Simulation summary

- amorphous Tm0.8Y0.2O1.5 on monolayer WS2: r2SCAN (remark: a learned potential made the glass; this method failed its lab check) density of the dielectric 8.178 g/cm³, insulator ε∞ 3.770
- amorphous Ta₀.₉La₀.₁O₂.₄/1L MoS₂ heterojunction: r2SCAN (remark: a learned potential made the glass; this method failed its lab check) density of the dielectric 7.070 g/cm³, insulator ε∞ 4.065